{"formula": "SrGeN₂", "sg": "#122", "xc": "r²SCAN+D3(BJ)", "mean electronic relative permittivity": 5.271, "long-wavelength refractive index (mean over directions)": 2.296, "birefringence (extraordinary less ordinary index)": -0.115}
{"formula": "Nd₃MnGaS₇", "sg": "#173", "xc": "r²SCAN", "electrons per atom (filled shells, S 3p)": 4.7, "band centre from the valence band top (filled shells, S 3p) [eV]": -2.63}
{"formula": "CaRhIn₄", "sg": "#51", "xc": "r²SCAN", "plasma energy (a) [eV]": 3.1, "plasma energy (b) [eV]": 4.5, "plasma energy (c) [eV]": 3.3}
{"formula": "C₆H₁₁Cl₃O₂", "sg": "#14", "case": "at 4 GPa", "xc": "DD-RSH-CAM", "theoretical smallest direct gap [eV]": 9.535}